MgO₄Se (I4̄, no. 82) | PBEsol | bulk modulus B_0: 12 GPa
BiI₄Li (P2/m, no. 10) | r2SCAN+rVV10 | bulk modulus B_0: 15 GPa